DFT results

| crystal | space group | theory | result |
|---|---|---|---|
| AlY₂Si₃ | Fmmm, no. 69 | r2SCAN meta-GGA | interband ε_2 at 0.5 eV 53; interband ε_2 at 0.75 eV 45; interband ε_2 at 1 eV 37; interband ε_2 at 1.25 eV 32; interband ε_2 at 1.5 eV 31; interband ε_2 at 2 eV 23 |
| LaRhGe2 | Cmcm | r2SCAN meta-GGA | interband ε_2 at 3 eV 9.8; interband ε_2 at 5 eV 8.9 |
| Al₃Zn₄AuBa₂ | P-4m2, no. 115 | r2SCAN meta-GGA | interband ε_2 at 0.5 eV 65; interband ε_2 at 0.75 eV 45; interband ε_2 at 1 eV 33; interband ε_2 at 1.25 eV 22; interband ε_2 at 1.5 eV 21; interband ε_2 at 2 eV 18 |
| LaCaBa₂ | P4mm, no. 99 | r2SCAN meta-GGA | interband ε_2 at 3 eV 4.4; interband ε_2 at 5 eV 2.1 |
| ZnCuZr₄ | P4/mmm, no. 123 | r2SCAN meta-GGA | interband ε_2 at 0.5 eV 51; interband ε_2 at 0.75 eV 43; interband ε_2 at 1 eV 41; interband ε_2 at 1.25 eV 31; interband ε_2 at 1.5 eV 28; interband ε_2 at 2 eV 22 |
| Ga₂Au₂Sr | I4/mmm, no. 139 | r2SCAN meta-GGA | interband ε_2 at 3 eV 5.3; interband ε_2 at 5 eV 6.2 |
| Ga₃AuPt₄Ca₂ | P-4m2, no. 115 | r2SCAN meta-GGA | interband ε_2 at 0.5 eV 66; interband ε_2 at 0.75 eV 50; interband ε_2 at 1 eV 37; interband ε_2 at 1.25 eV 30; interband ε_2 at 1.5 eV 23; interband ε_2 at 2 eV 16 |
| Ca2Ir2Ge2C | C2/m | r2SCAN meta-GGA | interband ε_2 at 0.5 eV 30; interband ε_2 at 0.75 eV 26; interband ε_2 at 1 eV 20; interband ε_2 at 1.25 eV 18; interband ε_2 at 1.5 eV 16; interband ε_2 at 2 eV 13 |
| Sc₃SiN₂ | P6₃/mmc, no. 194 | r2SCAN meta-GGA | interband ε_2 at 0.5 eV 27; interband ε_2 at 0.75 eV 25; interband ε_2 at 1 eV 24; interband ε_2 at 1.25 eV 25; interband ε_2 at 1.5 eV 20; interband ε_2 at 2 eV 12 |
| FeMn₂V | F-43m, no. 216 | r2SCAN meta-GGA | interband ε_2 at 0.5 eV 42; interband ε_2 at 0.75 eV 21; interband ε_2 at 1 eV 11; interband ε_2 at 1.25 eV 11; interband ε_2 at 1.5 eV 15; interband ε_2 at 2 eV 20 |
| MnAu6Al | I4/mmm | r2SCAN meta-GGA | interband ε_2 at 0.5 eV 68; interband ε_2 at 0.75 eV 37; interband ε_2 at 1 eV 25; interband ε_2 at 1.25 eV 24; interband ε_2 at 1.5 eV 19; interband ε_2 at 2 eV 11 |
| Ir₄Ca₃Ge₄ | I-43m, no. 217 | r2SCAN meta-GGA | interband ε_2 at 3 eV 8.8; interband ε_2 at 5 eV 8.5 |
| Mg2RuSn | P63/mmc | r2SCAN meta-GGA | interband ε_2 at 0.5 eV 53; interband ε_2 at 0.75 eV 28; interband ε_2 at 1 eV 18; interband ε_2 at 1.25 eV 26; interband ε_2 at 1.5 eV 12; interband ε_2 at 2 eV 9.8 |
| Ga₂ZnCuIr₂Zr₃ | Amm2, no. 38 | r2SCAN meta-GGA | interband ε_2 at 3 eV 17; interband ε_2 at 5 eV 12 |
| Pd₃MgCa₂Ge₄ | P-4m2, no. 115 | r2SCAN meta-GGA | interband ε_2 at 0.5 eV 78; interband ε_2 at 0.75 eV 40; interband ε_2 at 1 eV 27; interband ε_2 at 1.25 eV 22; interband ε_2 at 1.5 eV 17; interband ε_2 at 2 eV 7.8 |
| A-site-ordered perovskite Ru₄Cu₃SrO₁₂ | - | r2SCAN meta-GGA | interband ε_2 at 0.5 eV 34; interband ε_2 at 0.75 eV 11; interband ε_2 at 1 eV 5.2; interband ε_2 at 1.25 eV 4.3; interband ε_2 at 1.5 eV 6.5; interband ε_2 at 2 eV 6.1 |